Crystal	Space group	Method	Calculated minimum direct band gap with spin-orbit coupling [eV]
Rb2SnH4	P2_1/m, no. 11	r2SCAN	2.36